Computed values

When wurtzite BeTe ((0001) in-plane biaxial strain of +1.2%) is calculated with GFN1-xTB (tight binding), the energy relative to the unstrained cell is 4.060 meV/atom and the mean in-plane stress, positive in tension is 2.478 GPa.
When Fe<sub>3</sub>LaSr<sub>2</sub>O<sub>9</sub> (P-3m1, #164) ((0001) in-plane biaxial strain of +0.5%) is calculated with SevenNet-l3i5 (machine-learned potential), the energy relative to the unstrained cell is 0.447 meV/atom and the mean in-plane stress, positive in tension is 1.132 GPa.